PET-OMat-S (machine-learned potential) run on C₅HfY₄ (I4/m, #87) finished: unit cell volume = 310.9 Å³, number of formula units Z = 2, volume per atom = 15.54 Å³
hybrid DFT (HSE06) run on In₃LaSc₂ (P4/mmm, #123) finished: unit cell volume (Z = 1) = 150.4 Å³
rVV10 run on S₈Si₃Zr (P-3m1, #164) finished: unit cell volume = 238.5 Å³, number of atoms in the cell = 12
DFT-PBEsol run on BrI₃Rb₄ (Pm-3m, #221) finished: unit cell volume = 372.8 Å³, number of formula units Z = 1, volume per atom = 46.60 Å³
DFT (r2SCAN) run on Rh2TiGe (I4/mmm) finished: unit cell volume (Z = 2) = 112.6 Å³
hybrid DFT (HSE06) run on Cu₆MgSc₅ (Immm, #71) finished: unit cell volume = 412.9 Å³, number of atoms in the cell = 24
PET-OMat-S (machine-learned potential) run on HfSe₄V (Cmmm, #65) finished: conventional cell volume = 285.8 Å³, number of atoms in the cell = 12, volume per atom = 23.82 Å³
DFT (r2SCAN) run on NbV5 (Cmmm) finished: volume of the conventional unit cell (Z = 2) = 169.2 Å³, volume per atom = 14.10 Å³
DFT (r2SCAN) run on KLa6Hf10Se6S20 (C2/m) finished: unit cell volume = 2171 Å³, number of atoms in the cell = 86
DFT (r2SCAN) run on CdPd₂Y (Fm-3m, #225) finished: cell volume (Z = 4) = 305.3 Å³, volume per atom = 19.08 Å³
DFT (r2SCAN) run on GaMnNi₃ (C2/c, #15) finished: unit cell volume = 232.2 Å³, number of atoms in the cell = 20
DFT-PBE run on Cl₁₂Cs₇Pb₂Rb (R32, #155) finished: unit cell volume (hexagonal axes) = 2616 Å³, number of formula units Z = 3, volume per atom = 39.63 Å³